First-principles data

Q: What does r²SCAN give for VWC2 in No. 44?
A: The density is 10.86 g/cm³, the mean distance to the nearest neighbour is 2.155 Å, the mean distance from V to its 6 nearest neighbours is 2.161 Å and the mean distance from W to its 6 nearest neighbours is 2.157 Å.

Q: What does r²SCAN give for HfV3B8 in P6/mmm?
A: The density is 6.986 g/cm³, the mean distance to the nearest neighbour is 1.946 Å, the lattice constant a is 3.027 Å, the lattice constant c is 12.52 Å and the mean distance from the Hf site to its 12 nearest neighbours is 2.482 Å.

Task: estimate the r²SCAN result for VSbO4 in I41/a.
Answer: density 5.46 g/cm³ and cohesive energy 5.07 eV/atom
When VSbO4 (P42/mnm) is measured, the density is 5980 kg/m³.

Q: What does r²SCAN give for PaFeAl in No. 12?
A: The density is 9.66 g/cm³, the energy above competing phases is -72 meV/atom, the cohesive energy is 5.22 eV/atom and the states at Fermi level is 0.52 per eV per atom.

Q: What does r²SCAN give for Zr2ZnGa9 in No. 123?
A: The density is 7.09 g/cm³.

Task: estimate the r²SCAN result for Pb2Ta2O7 in C2.
Answer: density 9.72 g/cm³, energy above competing phases 52 meV/atom and cohesive energy 6.24 eV/atom

Task: estimate the r²SCAN result for Tc3Ni7 in No. 12.
Answer: density 10.02 g/cm³, energy above competing phases 119 meV/atom, cohesive energy 5.06 eV/atom and states at Fermi level 1.05 per eV per atom

Task: estimate the r2SCAN+rVV10 result for V2CAs2 in No. 166.
Answer: density 5.92 g/cm³